Computed values

DFT-r2SCAN gives Fe8Co16Sn7Si (Fm-3m) an energy of formation of -0.1 eV per atom.
r²SCAN+rVV10 predicts that C5H5Cs (CsCp) (Pnma) has a highest phonon frequency of 3215 cm-1, a mean phonon frequency of 1091 cm-1, a Debye temperature of the mean phonon frequency of 2092 K, a widest phonon gap of 1681 cm-1, a zero point energy of 202.8 meV/atom and an isochoric specific heat at 298 K of 0.553 J/(g K).
r²SCAN+U+rVV10 predicts that Co4(C2O4)(PO4)2·2H2O (P2_1/c) has a field gradient Vzz (C) of 3.76 ×10²¹ V/m², a field gradient's asymmetry (C) of 0.37, a field gradient Vzz (P) of 2.15 ×10²¹ V/m² and a field gradient's asymmetry (P) of 0.79.
DFT (LDA) gives double perovskite strontium aluminum tantalate a calculated band gap of 3.5 eV.
DFT-r2SCAN gives HfZrON2 (I4mm) a refractive indices for light polarised (across c) of 2.381 and a refractive indices for light polarised (along c) of 2.005.
DFT-r2SCAN predicts that BaAgF4 (I4/mcm) has a shear modulus of 17.4 GPa, a Young's modulus of 47.3 GPa, a Poisson ratio of 0.36, a density of 5.03 g/cm³, a hydrostatic bulk modulus of 54.9 GPa and a universal anisotropy index of 0.28.
DFT-HSE06 predicts that C_i in amorphous O0.4545Hf0.1818Si0.1818N0.1818 (site average) (remark: this method missed its lab check in oxides; a learned potential made the glass) has a vertical level above valence band (charge +3 to +2) of 2.83 eV, a vertical level below conduction band (charge +3 to +2) of 1.63 eV, a vertical level above valence band (charge +2 to +1) of 3.58 eV, a vertical level below conduction band (charge +2 to +1) of 0.82 eV, a vertical level above valence band (charge +1 to +2) of 0.80 eV and a vertical level below conduction band (charge +1 to +2) of 3.58 eV.
DFT-r2SCAN predicts that La5Pt2Au2 (Cmce) has a mean Bader charge (La) of 1.39 e, a mean Bader charge (Pt) of -1.85 e and a mean Bader charge (Au) of -1.64 e.